DFT results

We ran r2SCAN on ErHgGa (P63mc) (remark: 4f moments left out) and found that its total spin moment per formula unit is 0.00 μB.
We ran PBEsol on FeMn₂Ni₆ (C2/m, #12) (remark: another spin order may be lower) and found that its total spin moment per formula unit is 10.72 μB.
When ThMn3Au2 (P6/mmm) is calculated with r2SCAN, the total spin moment per formula unit is 0.00 μB.
We ran r2SCAN+U+rVV10 on Cl₆Cs₂CuFe (I4/mmm, #139) and found that its total spin moment per formula unit is 0.00 μB.
When L12 MnPt₃ is calculated with PBEsol, the total spin moment per formula unit is 4.24 μB.
We ran r2SCAN on Co₄FeGa₈Ru (P4/mmm, #123) (remark: doubtful; another spin order may be lower) and found that its total spin moment per formula unit is 0.83 μB.
When Au₂CoSn (Fm3̄m, #225) is calculated with LDA (remark: another spin order may be lower), the total spin moment per formula unit is 0.90 μB.
We ran r2SCAN+rVV10 on HfNaSe₄V (Cm, #8) and found that its total spin moment per formula unit is 0.00 μB.
We ran HISS on Ni₇Pt₃ (Pmm2, #25) and found that its total spin moment per formula unit is 7.13 μB.
When Ru₂TaZr (Fm3̄m, #225) is calculated with r2SCAN, the total spin moment per formula unit is 0.33 μB.
When Mg₄MnS₅ (P3m1, #156) is calculated with PBEsol (remark: another spin order may be lower), the total spin moment per formula unit is 5.0 μB.
We ran r2SCAN on Re₄₇W (P6̄2m, #189) and found that its total spin moment per formula unit is 0.00 μB.